formula & symmetry & method & result \\
\hline
tetragonal Rb$_{2}$UO$_{4}$ (rubidium monouranate) & I4/mmm & revTPSS & unit cell volume (14 atoms) 269.0 Å³ \\
rhombohedral HfNbCN & R3m & PBE & volume of the conventional unit cell (hexagonal axes, Z = 3) 139.0 Å³; volume per atom 11.59 Å³ \\